crystal & symmetry & theory & calculated E$_{gap}$ [eV] \\
\hline
MnNi6As & P4/mmm & DFT-r2SCAN & 0.0 \\
Ag3MnSc3S8 & R-3m & DFT-HSE06 & 0.7 \\
CaCd$_2$Cl$_6$ & Pnnm, #58 & DFT-HSE06 & 4.7 \\
NaSrBO3 & P21/c & DD-RSH-CAM with spin-orbit coupling & 8.0 \\